DFT results

At the DFT-PBEsol level, Li3SbO4 (space group I4/mmm, #139) shows a volume of the unit cell of 146.7 Å³, a number of formula units Z of 2 and a volume per atom of 9.172 Å³.